With vdW-DF3-opt1, we obtain for InV3 (Pm-3n) a unit cell volume of 118.2 Å³ and a number of formula units Z of 2.

Calculations on H4GeNCl3 (R3) with r²SCAN+rVV10 yield a cell volume (hexagonal axes) of 467.7 Å³ and a number of formula units Z of 3.